IrCo3Ti4As4 (space group P-43m) was studied in evGW0@r2SCAN, where its strong-absorption onset (α = 10 μm⁻¹) equals 2.713 eV, its optical reflectance for 589 nm light equals 41.42 %, its refractive index at a wavelength of 589 nm equals 4.611, its k at 589 nm equals 0.003, its refractive index at a wavelength of 193 nm equals 1.982 and its k at 193 nm equals 2.214.
AlNa2H5 (space group P4/mmm) (under biaxial strain of +1.2% in the (110) plane) was studied in EV93, where its strong-absorption onset (α = 10 μm⁻¹) equals 5.380 eV, its optical reflectance for 589 nm light equals 6.943 %, its refractive index at a wavelength of 589 nm equals 1.716, its k at 589 nm equals 0.000, its refractive index at a wavelength of 193 nm equals 2.492 and its k at 193 nm equals 0.706.
HfSiC2 (space group R3m) (under uniaxial strain of +2.25% in the [0001] direction, other dimensions fixed) was studied in PBEsol, where its strong-absorption onset (α = 10 μm⁻¹) equals 1.649 eV, its optical reflectance for 589 nm light equals 37.40 %, its refractive index at a wavelength of 589 nm equals 3.808, its k at 589 nm equals 1.102, its refractive index at a wavelength of 193 nm equals 2.188 and its k at 193 nm equals 2.087.
silver tetracyanoborate (AgBC4N4) (space group P-43m) (under biaxial strain of -0.8% in the (001) plane) was studied in PBEsol, where its strong-absorption onset (α = 10 μm⁻¹) equals 4.177 eV, its optical reflectance for 589 nm light equals 8.043 %, its refractive index at a wavelength of 589 nm equals 1.792, its k at 589 nm equals 0.000, its refractive index at a wavelength of 193 nm equals 2.064 and its k at 193 nm equals 0.128.
Within HSE06, SbAlO3 (space group Cm) (constrained to the SbGaO3 lattice) is found to have a strong-absorption onset (α = 10 μm⁻¹) of 4.834 eV, an optical reflectance for 589 nm light of 11.00 %, a refractive index at a wavelength of 589 nm of 1.992, a k at 589 nm of 0.000, a refractive index at a wavelength of 193 nm of 2.303 and a k at 193 nm of 0.447.
Fr2NaLiSe2 (space group P-4m2) (+3% uniaxial strain along [100], other dimensions held) was studied in HSE06, where its strong-absorption onset (α = 10 μm⁻¹) equals 3.814 eV, its optical reflectance for 589 nm light equals 13.04 %, its refractive index at a wavelength of 589 nm equals 2.130, its k at 589 nm equals 0.000, its refractive index at a wavelength of 193 nm equals 1.623 and its k at 193 nm equals 1.415.
Within DD-RSH-CAM, Sr2AlTaO6 (space group P4/mmm) (P4/mmm order with 67% unlike pairs) is found to have a strong-absorption onset (α = 10 μm⁻¹) of 6.138 eV, an optical reflectance for 589 nm light of 10.22 %, a refractive index at a wavelength of 589 nm of 1.940, a k at 589 nm of 0.000, a refractive index at a wavelength of 193 nm of 2.502 and a k at 193 nm of 0.329.
SrGe3Te4 (space group Pm) was studied in rVV10, where its strong-absorption onset (α = 10 μm⁻¹) equals 1.038 eV, its optical reflectance for 589 nm light equals 55.60 %, its refractive index at a wavelength of 589 nm equals 4.374, its k at 589 nm equals 3.245, its refractive index at a wavelength of 193 nm equals 1.106 and its k at 193 nm equals 1.720.
Within r2SCAN, AgNaIn2Te4 (space group I-42m) (on the lattice of AgCuIn2Te4) is found to have a strong-absorption onset (α = 10 μm⁻¹) of 1.892 eV, an optical reflectance for 589 nm light of 26.56 %, a refractive index at a wavelength of 589 nm of 2.967, a k at 589 nm of 0.651, a refractive index at a wavelength of 193 nm of 1.721 and a k at 193 nm of 2.212.
Within r2SCAN, AgPS3 (space group Immm) is found to have a strong-absorption onset (α = 10 μm⁻¹) of 3.022 eV, an optical reflectance for 589 nm light of 19.73 %, a refractive index at a wavelength of 589 nm of 2.590, a k at 589 nm of 0.135, a refractive index at a wavelength of 193 nm of 2.355 and a k at 193 nm of 1.122.
AlNaRb2Cl6 (space group Fm-3m) was studied in GW (G0W0@HSE06), where its strong-absorption onset (α = 10 μm⁻¹) equals 9.183 eV, its optical reflectance for 589 nm light equals 5.274 %, its refractive index at a wavelength of 589 nm equals 1.596, its k at 589 nm equals 0.000, its refractive index at a wavelength of 193 nm equals 1.727 and its k at 193 nm equals 0.000.
ZnCd2Mg2Te5 (space group Imm2) was studied in mBJ, where its strong-absorption onset (α = 10 μm⁻¹) equals 3.184 eV, its optical reflectance for 589 nm light equals 20.43 %, its refractive index at a wavelength of 589 nm equals 2.650, its k at 589 nm equals 0.000, its refractive index at a wavelength of 193 nm equals 1.959 and its k at 193 nm equals 2.214.
Al2SeSCl2 (space group Pm) was studied in TASK, where its strong-absorption onset (α = 10 μm⁻¹) equals 6.240 eV, its optical reflectance for 589 nm light equals 8.929 %, its refractive index at a wavelength of 589 nm equals 1.852, its k at 589 nm equals 0.000, its refractive index at a wavelength of 193 nm equals 2.545 and its k at 193 nm equals 0.181.
As measured, unstrained MnSe (Fm-3m) has a refractive index of 3.12 (at 589 nm). Within TPSSh, manganese selenide (MnSe) (space group P-3m1) (under biaxial strain of +2% in the (0001) plane) is found to have a strong-absorption onset (α = 10 μm⁻¹) of 2.947 eV, an optical reflectance for 589 nm light of 21.56 %, a refractive index at a wavelength of 589 nm of 2.734, a k at 589 nm of 0.000, a refractive index at a wavelength of 193 nm of 2.215 and a k at 193 nm of 1.191.
H4CrO2I2 (space group Pmna) (external pressure of 2.5 GPa) was studied in HSE06, where its strong-absorption onset (α = 10 μm⁻¹) equals 2.910 eV, its optical reflectance for 589 nm light equals 11.76 %, its refractive index at a wavelength of 589 nm equals 2.044, its k at 589 nm equals 0.000, its refractive index at a wavelength of 193 nm equals 2.411 and its k at 193 nm equals 0.562.
HfSn2PtS8 (space group P3m1) (+3.6% biaxial strain in the (0001) plane) was studied in TM, where its strong-absorption onset (α = 10 μm⁻¹) equals 1.795 eV, its optical reflectance for 589 nm light equals 34.52 %, its refractive index at a wavelength of 589 nm equals 3.606, its k at 589 nm equals 0.902, its refractive index at a wavelength of 193 nm equals 2.296 and its k at 193 nm equals 1.861.